Computed values

According to r2SCAN, ordered Hf1.5Zr1.5Sn (space group Pmmm) has an interband ε2 at 3 eV of 15 and an interband ε2 at 5 eV of 9.8.
At the r2SCAN level, Zn2GaAl8 (space group C2/m) shows an interband ε2 at 0.5 eV of 178, an interband ε2 at 0.75 eV of 79, an interband ε2 at 1 eV of 32, an interband ε2 at 1.25 eV of 20, an interband ε2 at 1.5 eV of 21 and an interband ε2 at 2 eV of 36.
According to r2SCAN, La3Ru2Pd (space group P4/mmm) has an interband ε2 at 0.5 eV of 69, an interband ε2 at 0.75 eV of 42, an interband ε2 at 1 eV of 32, an interband ε2 at 1.25 eV of 27, an interband ε2 at 1.5 eV of 28 and an interband ε2 at 2 eV of 21.
At the r2SCAN level, Tm2Zn17 (space group R-3m) shows an interband ε2 at 0.5 eV of 98, an interband ε2 at 0.75 eV of 71, an interband ε2 at 1 eV of 43, an interband ε2 at 1.25 eV of 30, an interband ε2 at 1.5 eV of 29 and an interband ε2 at 2 eV of 27.
According to r2SCAN, Mg2Rh3Al (space group Cmmm) has an interband ε2 at 3 eV of 9.8 and an interband ε2 at 5 eV of 5.4.
According to r2SCAN+rVV10, Sn4SbAsSe2 (space group P2/m) has an interband ε2 at 0.5 eV of 20, an interband ε2 at 0.75 eV of 5.0, an interband ε2 at 1 eV of 4.4, an interband ε2 at 1.25 eV of 12, an interband ε2 at 1.5 eV of 46 and an interband ε2 at 2 eV of 37.
According to r2SCAN, ZrPt5Zn4 (space group P4/mmm) has an interband ε2 at 3 eV of 9.9 and an interband ε2 at 5 eV of 8.1.
At the r2SCAN+rVV10 level, ThSe (space group Fm-3m) shows an interband ε2 at 0.5 eV of 25, an interband ε2 at 0.75 eV of 41, an interband ε2 at 1 eV of 46, an interband ε2 at 1.25 eV of 19, an interband ε2 at 1.5 eV of 10 and an interband ε2 at 2 eV of 4.6.
At the r2SCAN level, LuCo3B2 (space group P6/mmm) shows an interband ε2 at 3 eV of 13 and an interband ε2 at 5 eV of 7.7.
According to r2SCAN, Tm5Pt3 (space group P6_3/mcm) has an interband ε2 at 0.5 eV of 66, an interband ε2 at 0.75 eV of 56, an interband ε2 at 1 eV of 43, an interband ε2 at 1.25 eV of 34, an interband ε2 at 1.5 eV of 25 and an interband ε2 at 2 eV of 19.
At the r2SCAN level, ordered Zr4.5Ti0.5In (space group P4/mmm) shows an interband ε2 at 0.5 eV of 89, an interband ε2 at 0.75 eV of 72, an interband ε2 at 1 eV of 52, an interband ε2 at 1.25 eV of 44, an interband ε2 at 1.5 eV of 31 and an interband ε2 at 2 eV of 22.
According to r2SCAN, HfPdAs2 (space group P4/nmm) has an interband ε2 at 0.5 eV of 67, an interband ε2 at 0.75 eV of 29, an interband ε2 at 1 eV of 34, an interband ε2 at 1.25 eV of 37, an interband ε2 at 1.5 eV of 33 and an interband ε2 at 2 eV of 19.
According to r2SCAN, Mg6AgIn2 (space group P-62m) has an interband ε2 at 0.5 eV of 115, an interband ε2 at 0.75 eV of 66, an interband ε2 at 1 eV of 42, an interband ε2 at 1.25 eV of 41, an interband ε2 at 1.5 eV of 62 and an interband ε2 at 2 eV of 23.
According to r2SCAN, Cu3Ga (space group Imm2) has an interband ε2 at 3 eV of 11 and an interband ε2 at 5 eV of 7.6.
According to r2SCAN, YMg3Cu (space group Cmmm) has an interband ε2 at 0.5 eV of 82, an interband ε2 at 0.75 eV of 51, an interband ε2 at 1 eV of 46, an interband ε2 at 1.25 eV of 42, an interband ε2 at 1.5 eV of 29 and an interband ε2 at 2 eV of 15.
At the r2SCAN level, Mg6Pd2Au (space group P-3m1) shows an interband ε2 at 0.5 eV of 43, an interband ε2 at 0.75 eV of 45, an interband ε2 at 1 eV of 28, an interband ε2 at 1.25 eV of 20, an interband ε2 at 1.5 eV of 17 and an interband ε2 at 2 eV of 11.